Calculated properties

[r2SCAN+D3(BJ)-ATM+SOC] Fr2SSe2 (Cmc21, No. 36) (remark: doubtful: the cell and its end members may not have kept one structure): excess enthalpy over a mechanical mixture of Cmc21 Fr2Se3 and Cmc21 Fr2S3 = 29.06 meV per atom